LaPSe (Pnma) by r2SCAN -> conventional cell volume 602.1 Å³, number of formula units Z 8, volume per atom 25.09 Å³
Sr2RuTaO6 (P4/mmm) by SevenNet-0 (machine-learned potential) -> unit cell volume (10 atoms) 131.7 Å³